tetragonal Sc3Pd4Sn (space group P4/mmm, no. 123) by DFT-r2SCAN -> distance to the convex hull 38 meV atom⁻¹, atomisation energy per atom 4.84 eV per atom, Fermi-level density of states 0.56 per eV per atom, band-structure Sommerfeld coefficient γ_band 10.48 mJ/(mol K²), mass density 7.94 g/cm3, energy of formation including the spin-orbit interaction -0.864 eV per atom
trigonal Ti3VS3Se5 (space group P3m1, no. 156), using the Mo3VS3Se5 cell parameters by PBEsol+DMFT -> Sommerfeld parameter γ 15.54 mJ/(mol K²)